Computed values

NiSeBr (No. 12) was studied in r2SCAN+rVV10, where its unit-cell volume (Z = 4) equals 286.1 Å³.

Within r2SCAN, Cu12RuO4(PO4)3 (No. 8) is found to have a cell volume V (Z = 2) of 727.7 Å³ and a volume per atom of 11.37 Å³.

YHfGe (yttrium hafnium germanide) (No. 139) was studied in r2SCAN, where its volume of the conventional unit cell equals 273.5 Å³, its number of formula units Z equals 4 and its volume per atom equals 22.79 Å³.

Within r2SCAN, Rb3Zn2F7 (R3m) is found to have a cell volume (hexagonal axes) of 737.3 Å³, a number of atoms in the cell of 36 and a volume per atom of 20.48 Å³.

CuPtSe2 (copper platinum selenide) (No. 11) was studied in r2SCAN+rVV10, where its unit cell volume (Z = 12) equals 901.4 Å³.

HfTiVN3 (hafnium titanium vanadium nitride) (No. 164) was studied in r2SCAN, where its unit cell volume equals 119.0 Å³, its number of atoms in the cell equals 12 and its volume per atom equals 9.916 Å³.

Within PBE+D3, indium monotelluride-II is found to have a unit cell volume of 244.0 Å³ and a number of formula units Z of 4.

NaNi3O4 (sodium nickel oxide) (No. 2) was studied in r2SCAN, where its unit cell volume (Z = 2) equals 148.0 Å³.